Calculated properties

[optB86b-vdW] KLiCdO2 (potassium lithium cadmium oxide) in P3m1, trigonal: volume of the conventional unit cell = 73.41 Å³, number of formula units Z = 1
[vdW-DF3-opt2] PrScO3 in Pnma: volume of the conventional unit cell (Z = 4) = 261.2 Å³
[GGA-PBEsol] In4AlAs5 (indium aluminum arsenide) in Cm, monoclinic: volume of the conventional unit cell = 538.4 Å³, number of formula units Z = 2
[GGA-PBEsol] Hf-Ta-Nb-Ru compound HfTa3Nb2Ru6 in P4mm, tetragonal: volume of the conventional unit cell (12 atoms) = 188.4 Å³
[r²SCAN+rVV10] C9H12N6O5 in P-1, triclinic: volume of the conventional unit cell (64 atoms) = 548.5 Å³
[PET-OMat-S+D3(BJ) (machine-learned potential)] AgHg2GaSe4 (silver mercury gallium selenide) in I-42m, tetragonal: volume of the conventional unit cell = 432.8 Å³, number of atoms in the cell = 16
[HSE] ZrTi5O2 in Imm2 (remark: doubtful: the cells may differ in a second way, such as a distortion that only some of them made, so their differences needn't come from the stated change): volume of the conventional unit cell = 225.8 Å³, number of atoms in the cell = 16, volume per atom = 14.11 Å³
[r²SCAN+rVV10] TlTmTe2 (thallium thulium telluride) in P6_3/mmc, hexagonal: volume of the conventional unit cell = 269.8 Å³, number of formula units Z = 2
[GGA-PBEsol] Ca3ZnO4 in Amm2: volume of the conventional unit cell = 262.6 Å³, number of atoms in the cell = 16
[r²SCAN+rVV10] Sr2MgI6 in C2/m: volume of the conventional unit cell (18 atoms) = 754.7 Å³, volume per atom = 41.93 Å³
[r²SCAN] ReB (rhenium boride) in P-6m2, hexagonal: volume of the conventional unit cell = 21.14 Å³, number of formula units Z = 1
[GGA-PBEsol] Ta2WSi6 (tantalum tungsten silicide) in C222, orthorhombic: volume of the conventional unit cell = 252.4 Å³, number of atoms in the cell = 18, volume per atom = 14.02 Å³
[r²SCAN+U] Y2AlMoO6 (yttrium aluminum molybdenum oxide) in P2_1/c, monoclinic: volume of the conventional unit cell = 226.2 Å³, number of formula units Z = 2
[PET-OMat-S (machine-learned potential)] Mg-Pd-In compound Mg3Pd3In in R-3m, rhombohedral: volume of the conventional unit cell (hexagonal axes) = 391.6 Å³, number of formula units Z = 3, volume per atom = 18.65 Å³
[GGA-PBEsol] Na2Cd2AsP in P-4m2, tetragonal: volume of the conventional unit cell (6 atoms) = 132.3 Å³, volume per atom = 22.05 Å³
[r²SCAN] PdSi (palladium silicide) in Pm-3m, cubic: volume of the conventional unit cell (2 atoms) = 28.03 Å³
[PET-OMat-S (machine-learned potential)] Ta3Nb3C2N4 in C2, monoclinic: volume of the conventional unit cell = 284.3 Å³, number of formula units Z = 2, volume per atom = 11.85 Å³
[GGA-PBEsol] D022 TaAl3: volume of the conventional unit cell = 124.7 Å³, number of formula units Z = 2, volume per atom = 15.58 Å³
[r²SCAN] Li2PtSi3 in P63/mmc: volume of the conventional unit cell = 172.6 Å³, number of atoms in the cell = 12
[PBE+U] Na8Ag6Fe2O9 (sodium silver iron oxide) in P-3, trigonal: volume of the conventional unit cell = 378.8 Å³, number of atoms in the cell = 25
[PET-OMat-S (machine-learned potential)] Hf4GaN3 (hafnium gallium nitride) in P6_3/mmc, hexagonal: volume of the conventional unit cell (16 atoms) = 218.1 Å³
[PET-OMat-S+D3(BJ) (machine-learned potential)] Cs2K2Mg4Sb3As in I4mm, tetragonal: volume of the conventional unit cell (24 atoms) = 773.0 Å³
[GGA-PBEsol] Lu4CO3 in Cmmm, orthorhombic: volume of the conventional unit cell = 208.8 Å³, number of formula units Z = 2, volume per atom = 13.05 Å³
[r²SCAN] rutile (TiO2): volume of the conventional unit cell = 62.40 Å³, number of formula units Z = 2
[rVV10] GeSe in R-3m, rhombohedral (remark: doubtful: it relaxed to a cell whose proportions differ from the given one's by over 8%): volume of the conventional unit cell (hexagonal axes) = 304.2 Å³, number of formula units Z = 6
[PET-OMAD-S (machine-learned potential)] LiBC in P6_3/mmc, hexagonal: volume of the conventional unit cell (6 atoms) = 44.88 Å³, volume per atom = 7.480 Å³
[r²SCAN] Mn-Fe-Ga compound Mn2FeGa in Imm2, orthorhombic: volume of the conventional unit cell = 104.1 Å³, number of formula units Z = 2, volume per atom = 13.01 Å³
[GGA-PBEsol] MnP-type NiSi: volume of the conventional unit cell (Z = 4) = 94.40 Å³, volume per atom = 11.80 Å³
[PBE+D3(BJ)] HfMoS4 (hafnium molybdenum sulfide) in P-6m2, hexagonal: volume of the conventional unit cell (6 atoms) = 115.1 Å³
[GGA-PBE] LaMg2B (lanthanum magnesium boride) in P6_222, hexagonal: volume of the conventional unit cell = 262.3 Å³, number of formula units Z = 3, volume per atom = 21.86 Å³
[GGA-PBEsol] Ga2PAs in P3m1, trigonal: volume of the conventional unit cell = 87.10 Å³, number of formula units Z = 1
[r²SCAN] TiGe2O6 in Pnnm, orthorhombic: volume of the conventional unit cell (18 atoms) = 174.4 Å³